crystal; symmetry; functional; remark; result
TaVSb4; Cm; DFT-r2SCAN; With all its spins parallel, the crystal lies 0.41 meV per spin above this order in r2SCAN, which is far less than in the model. So its spins don't follow the model, and none of these values can be relied on; site-averaged V spin moment ms in atom-centred spheres 0.53 μ_B
Sc3Mn; Cmcm; DFT-r2SCAN; -; site-averaged Mn spin moment ms in atom-centred spheres 3.84 μ_B
Zr₆FeIn₂; P-62m; DFT-r2SCAN; -; site-averaged Fe spin moment ms in atom-centred spheres 1.63 μ_B